r2SCAN+rVV10 predicts that the WSnCs2N4(101) surface (space group I-4, #82) (remark: may be polar) has a surface energy σ of 1.02 J/m^2.